formula & symmetry & method & result & measured \\
\hline
Ga$_2$Al$_3$O$_8$ & C2/m & r2SCAN & G 86.6 GPa; modulus of elasticity 226 GPa; Poisson coefficient 0.30; calculated density 4.57 g cm⁻³; bulk modulus 191 GPa; Ranganathan–Ostoja-Starzewski anisotropy index 1.4 & - \\
Sr$_2$MgAg$_4$Zn$_3$ & P$\bar{4}$m2 & r2SCAN & G 14.5 GPa; modulus of elasticity 39.9 GPa; Poisson coefficient 0.38; calculated density 6.15 g cm⁻³; bulk modulus 52.5 GPa; Ranganathan–Ostoja-Starzewski anisotropy index 0.99 & - \\
Nd$_2$Zn$_{15}$Ge$_2$ & R$\bar{3}$m & r2SCAN & G 48.6 GPa; modulus of elasticity 123 GPa; Poisson coefficient 0.27; calculated density 7.57 g cm⁻³; bulk modulus 87.1 GPa; Ranganathan–Ostoja-Starzewski anisotropy index 0.46 & - \\
Cd$_2$Zn$_2$PSeSBr & P2$_1$ & r2SCAN & G 19 GPa; modulus of elasticity 50 GPa & - \\
TiZn$_2$Sn & P4/mmm & r2SCAN & G 64.4 GPa; modulus of elasticity 161 GPa; Poisson coefficient 0.25; calculated density 7.46 g cm⁻³; bulk modulus 106 GPa; Ranganathan–Ostoja-Starzewski anisotropy index 0.01 & - \\
Ba$_3$Cr$_2$O$_8$ (barium chromate(V)) & Cc & r2SCAN+U & G 34.9 GPa; modulus of elasticity 91.1 GPa; Poisson coefficient 0.31; calculated density 5.24 g cm⁻³; bulk modulus 77.8 GPa; Ranganathan–Ostoja-Starzewski anisotropy index 0.28 & Ba3Cr2O8 (hexagonal, R-3m): density 5.25 g/cm³ (298 K) \\
infinite-layer CaCuO$_2$ & - & r2SCAN+U & G 74 GPa; modulus of elasticity 189 GPa & - \\
Th(AsO$_4$)Cl & C2/m & r2SCAN & G 28.3 GPa; modulus of elasticity 77.2 GPa; Poisson coefficient 0.36; calculated density 5.60 g cm⁻³; bulk modulus 93.0 GPa; Ranganathan–Ostoja-Starzewski anisotropy index 4.1 & - \\
Y$_2$Ir$_3$Ga & R$\bar{3}$m & r2SCAN & G 67.3 GPa; modulus of elasticity 179 GPa; Poisson coefficient 0.33; calculated density 12.8 g cm⁻³; bulk modulus 175 GPa; Ranganathan–Ostoja-Starzewski anisotropy index 0.76 & - \\
1T-titanium diselenide & - & r2SCAN+rVV10 & G 25.2 GPa; modulus of elasticity 61.6 GPa; Poisson coefficient 0.22; calculated density 5.17 g cm⁻³; bulk modulus 31.2 GPa; Ranganathan–Ostoja-Starzewski anisotropy index 2.6 & density 5.26 g/cm³ (hexagonal) \\
Sr$_2$Sc$_2$O$_5$ & C2/m & r2SCAN & G 46 GPa; modulus of elasticity 117 GPa & - \\
WFe$_2$B & Cmcm & r2SCAN & G 158 GPa; modulus of elasticity 394 GPa; Poisson coefficient 0.25; calculated density 12 g cm⁻³; bulk modulus 257 GPa; Ranganathan–Ostoja-Starzewski anisotropy index 0.37 & - \\
Mg$_2$Ge$_2$SbP$_3$ & C2 & r2SCAN & G 30 GPa; modulus of elasticity 78 GPa & - \\
MgCdGe$_2$P$_4$ & I$\bar{4}$ & r2SCAN+rVV10 & G 37 GPa; modulus of elasticity 94 GPa & - \\
Ir$_4$Al & I4/m & r2SCAN & G 153 GPa; modulus of elasticity 394 GPa & - \\
Y$_2$FeSn$_6$ & Cmmm & r2SCAN & G 40.7 GPa; modulus of elasticity 101 GPa; Poisson coefficient 0.24; calculated density 7.03 g cm⁻³; bulk modulus 64.3 GPa; Ranganathan–Ostoja-Starzewski anisotropy index 0.14 & - \\